We ran HSE06+BSE on IF5 [Cmc21, no. 36] (+3% biaxial (001) strain at constant perpendicular cell length) and found that its binding energy of the first direct exciton is 3.107 eV, its excitation energy of the lowest-lying bright excitonic state is 3.553 eV and its refractive index at 589 nm including excitonic effects is 1.581.
We ran r²SCAN+rVV10 on LiBaNpTe3 (lithium barium neptunium telluride) [Cmcm, no. 63] and found that its occupied Te 5s band centre relative to the VBM is -10.56 eV, its tellurium 5p occupation number per atom is 4.9 and its occupied Te 5p band centre relative to the VBM is -2.20 eV.
We ran r²SCAN+rVV10 on a substitutional Si impurity at the Mn site (SiMn) in L12 Pt3Mn (on 1 of 8 sublattice sites) and found that its DOS within ~0.4 eV of EF is 0.660 states/eV per atom, its spin polarization near EF is 15.33 %, its net spin magnetisation per cell is 31.51 Bohr magnetons and its largest local spin magnetic moment μ_spin is 4.110 Bohr magnetons.
When CsTlAgCl3 (cesium thallium silver chloride) [P21/m, no. 11] is calculated with r²SCAN+rVV10 shifted to the HSE06 gap, the refractive index at 589 nm in a direction 25° from the a axis is 1.82, the real part of the refractive index for E ∥ b at 589 nm is 1.85 and the index of refraction at 589 nm for light polarized 36° from the c-axis is 1.85.
When Fe4NiPt5 intermetallic [P4/mmm, no. 123] is calculated with r²SCAN, the density of states at the Fermi level with spin-orbit coupling is 0.79 per eV per atom and the cohesive energy per atom with spin-orbit coupling (SOC) is 5.15 eV per atom.
We ran B3LYP on C14 Os2Y and found that its total magnetic moment per atom is 0.16 μB per atom.
We ran r²SCAN+rVV10 on CrTi2S6 (chromium titanium sulfide) [C2/m, no. 12] and found that its logarithmic volume derivative of the magnetic moment is 0.14 and its bulk modulus under hydrostatic loading is 32.6 GPa.
When K4NaNp3O8 (potassium sodium neptunium oxide) [R-3m, no. 166] is calculated with r²SCAN+U, the N(EF) is 0.13 per eV per atom.
When Pm-3m ScAl3(111) on Fm-3m BaF2(111) is calculated with r²SCAN+rVV10 with HSE06 band edges (remark: this method failed a lab check: a barrier's change between two metals on one substrate), the electron barrier height is 2.26 eV and the hole barrier height is 6.57 eV.
We ran a dielectric-dependent hybrid with spin–orbit coupling on LaAlxY1−xO3 (x = 0.25)/lead hafnate (substrate: LaInO3(001)) and found that its valence-band offset (first layer minus the second layer) is -0.316 eV, its calculated bandgap of the first layer is 6.583 eV and its calculated bandgap of the second layer is 3.333 eV.
We ran HSE06 on BaCu2HfS4 (barium copper hafnium sulfide) [I222, no. 23] (-1.2% [100] uniaxial strain) and found that its calculated smallest direct gap is 2.587 eV.
When the (101) surface of Hf2Pt3 [I4/mmm] (ending in Pt over Pt and Hf) is calculated with r²SCAN, the electron work function is 4.77 eV.
We ran r²SCAN on K2Na2F5 (potassium sodium fluoride) [C2/m, no. 12] and found that its fully spin-polarised energy range at the top of the valence band is 0.03 eV and its energy of the other spin channel's band edge above the conduction band minimum is 5.75 eV.
When Zr4GaC2Bi [P-6m2, no. 187] is calculated with r²SCAN, the real part of the dielectric function at 633 nm is -1.7 and the ε″(633 nm) is 16.
We ran r²SCAN+rVV10 on NaAg2IrBr8 (sodium silver iridium bromide) [P-1, no. 2] and found that its zz component of the Na electric-field-gradient tensor in its principal axis system is 0.53 ×10²¹ V/m², its ηQ(Na) is 0.59, its modulus of the sodium nuclear quadrupole coupling e²Qq/h is 1.33 MHz, its highest ν_NQR(Na) is 0.704 MHz and its ηQ(Ag) is 0.75.
When the (1 0 0) surface of CoRh2Se4 (cobalt rhodium selenide) [C2/m, no. 12] (outermost layer half a layer of Co, subsurface 2 Se) is calculated with r²SCAN, the γ_surf is 0.52 J m⁻².
When Sc2Pt2Zn15 intermetallic [R-3m, no. 166] is calculated with r²SCAN, the Sc-3d N(EF) per eV per Sc atom is 1.40, the Pt-5d N(EF) per eV per Pt atom is 0.30 and the Zn-3d N(EF) per eV per Zn atom is 0.010.
We ran r²SCAN on OsNpPN [P4/nmm, no. 129] and found that its real part of the dielectric function at 633 nm is 2.6 and its ε″(633 nm) is 17.
We ran r²SCAN on Zr2AgIn2 intermetallic [C2/m, no. 12] and found that its shortest Ag–In distance is 2.91 Å, its shortest Zr–Ag distance is 2.98 Å and its shortest Zr–In distance is 3.04 Å.
When V2BaSbO8 [P-3, no. 147] is calculated with r²SCAN+U, the Ba-5d N(EF) per eV per Ba atom is 0.012, the V-3d N(EF) per eV per V atom is 0.55, the Sb-5s N(EF) per eV per Sb atom is 0.50, the Sb-5p N(EF) per eV per Sb atom is 0.006 and the O-2p N(EF) per eV per O atom is 0.066.
When AlGeO3 [P-31m, no. 162] is calculated with BLYP, the calculated band gap is 3.35 eV.
When KPaAs2 (potassium protactinium arsenide) [R-3m, no. 166] (temp. 600 K) is calculated with r²SCAN+rVV10, the phonon thermal conductivity in the a direction inside one 100 nm grain is 3.1 W/mK, the intragranular κ_lat along the b axis (grain size 100 nm) is 3.1 W/mK and the lattice contribution to the thermal conductivity along c within one grain of size 100 nm is 0.65 W/mK.
When a substitutional Ni impurity at the Sn site (NiSn) in SnZn2SiAs4 [I-4, no. 82] (optimal growth conditions for forming the defect) is calculated with r²SCAN with HSE06 band edges (remark: further charges may be stable), the formation energy (charge 0, Fermi level at VBM) is 1.80 eV, the formation energy (charge -1, Fermi level at VBM) is 2.08 eV, the formation energy (charge -2, Fermi level at VBM) is 3.02 eV and the formation energy (charge -3, Fermi level at VBM) is 4.72 eV.
We ran r²SCAN+rVV10 with HSE06 band edges on the Sr vacancy (VSr) in SrPTe3 [P21/c, no. 14] (optimal growth conditions for forming the defect) (remark: further charges may be stable) and found that its formation energy for EF in the middle of the band gap is 1.25 eV.
We ran PET-MAD-S 1.6 (machine-learned potential) on NbPS [Immm] and found that its lowest ω_opt(Γ) (< 0 if imaginary) is 147.1 cm^-1.
When Pd2Pt3Al2 intermetallic [C2/m, no. 12] is calculated with r²SCAN (remark: metallic, and in good metals electrons carry most of the heat), the B/G is 4.38, the longitudinal speed of sound is 3.78 km/s, the transverse speed of sound is 1.58 km/s, the vm is 1.79 km/s, the Debye temp. is 216 K and the minimum lattice thermal conductivity κ_min is 0.64 W/mK.
When Hf4AlN2 (hafnium aluminum nitride) [Cmcm, no. 63] is calculated with r²SCAN, the bare Drude plasma energy is 3.41 eV, the smallest principal Drude plasma energy ħω_p is 2.37 eV, the position of the lowest plasmon resonance is 16.77 eV, the αs (opaque sample) is 47 %, the visible transmittance T_vis at a film thickness of 10 nm is 29 % and the spectral width of the indefinite-permittivity range is 0.00 eV.
We ran r²SCAN with spin–orbit coupling on SrP3 (strontium phosphide) [C2/m, no. 12] (remark: The undoped crystal's own electrons and holes change the coefficient by 10 μV/K or more up to 10¹⁹ per cm³ at 300 K, up to 10²⁰ at 600 K and up to 10²⁰ at 900 K, and the second set's often at heavier doping and lower temperature too. Those values hang on the gap, and on giving electrons and holes the same relaxation time. r2SCAN can close a real gap. HSE06 gives these bands a gap of 0.31 eV) and found that its intrinsic σ/τ at 300 K is 0.94 ×10¹⁸ per Ω m s, its intrinsic σ/τ at 600 K is 2.3 ×10¹⁸ per Ω m s and its intrinsic σ/τ at 900 K is 4.5 ×10¹⁸ per Ω m s.
When the (010) surface of NbWMo4 [Cmm2] (4.5 Å film) is calculated with r²SCAN, the γ_surf is 2.90 J m⁻².
We ran r²SCAN+rVV10 with HSE06 band edges on Fm-3m PbS(111) on P63/mmc MoTe2(0001), fit 2 and found that its valence-band offset (film minus the substrate) is 0.929 eV and its conduction-band offset (film minus the substrate) is 0.164 eV.
When Ca5Te3SSe [Cm, no. 8] is calculated with SevenNet-0 (machine-learned potential) (remark: without LO-TO splitting), the ω_max(Γ) is 194 cm^-1.
We ran HSE06 on RbFeBP2O9H [P21/c, no. 14] and found that its calculated band gap is 4.19 eV.